First-principles data

Compound & Space group & Functional & Total magnetic moment [μB per formula unit] \\
\hline
Sc9Ti4N14 & P-1 & r2SCAN meta-GGA & 0.00 \\